Computed values

Within r²SCAN, Pd5Au6Bi (space group Immm) is found to have a palladium 4d density of states at the Fermi energy per eV per palladium atom of 0.28, a gold 5d density of states at the Fermi energy per eV per gold atom of 0.10, a bismuth 6s density of states at the Fermi energy per eV per bismuth atom of 0.078 and a bismuth 6p density of states at the Fermi energy per eV per bismuth atom of 0.45.